| Crystal | Symmetry | Method | Result |
|---|---|---|---|
| NbWMoSi6 | I4mm, tetragonal | DFT (PBE) | unit cell volume 252.0 Å³; number of atoms in the cell 18 |
| full-Heusler Co2MnSn | - | HSE06+D3 | unit cell volume (16 atoms) 221.6 Å³ |
| AlBN2 | P-6m2, hexagonal | PBE+D3(BJ) | unit cell volume (4 atoms) 48.47 Å³ |
| PtPdSi4 | P4/mmm | DFT (PBEsol) | unit cell volume (Z = 1) 95.30 Å³; volume per atom 15.88 Å³ |
| Ni16Si7PoO32 | R3m, rhombohedral | r2SCAN+U | unit cell volume (hexagonal axes, 168 atoms) 1645 Å³ |
| MgVPO6 | Cm, monoclinic | PET-OMat-S (machine-learned potential) | unit cell volume 229.7 Å³; number of formula units Z 2; volume per atom 12.76 Å³ |
| Ta5Nb | P4/mmm, tetragonal | r2SCAN+rVV10 | unit cell volume 107.3 Å³; number of formula units Z 1 |
| W3MoS4Te4 | Pm | PBE+D3(BJ) | unit cell volume 258.6 Å³; number of formula units Z 1 |